r2SCAN meta-GGA predicts that NbVGaC (space group P-3m1) (remark: metallic, and in good metals electrons carry most of the heat) has a bulk/shear modulus ratio of 1.69, a longitudinal sound velocity vL of 6.76 km s⁻¹, a S-wave velocity VS of 3.89 km s⁻¹, an average acoustic velocity of 4.32 km s⁻¹, a Debye temperature θD of 544 K and a lower limit of lattice thermal conductivity of 1.4 W/(m·K).

r2SCAN meta-GGA gives Sc4RhCu2Ag (space group R-3m) (remark: metallic, and in good metals electrons carry most of the heat) a bulk/shear modulus ratio of 2.82, a longitudinal sound velocity vL of 5.03 km s⁻¹, a S-wave velocity VS of 2.47 km s⁻¹, an average acoustic velocity of 2.77 km s⁻¹, a Debye temperature θD of 317 K and a lower limit of lattice thermal conductivity of 0.82 W/(m·K).

r2SCAN+rVV10 gives C8H12CdN8O4 (space group P2_1/c) a bulk/shear modulus ratio of 2.40, a longitudinal sound velocity vL of 4.26 km s⁻¹, a S-wave velocity VS of 2.21 km s⁻¹, an average acoustic velocity of 2.47 km s⁻¹, a Debye temperature θD of 347 K and a lower limit of lattice thermal conductivity of 1.1 W/(m·K).

r2SCAN+rVV10 predicts that HfTeS4 (space group C2/m) has a bulk/shear modulus ratio of 1.46, a longitudinal sound velocity vL of 3.63 km s⁻¹, a S-wave velocity VS of 2.17 km s⁻¹, an average acoustic velocity of 2.40 km s⁻¹, a Debye temperature θD of 249 K and a lower limit of lattice thermal conductivity of 0.54 W/(m·K).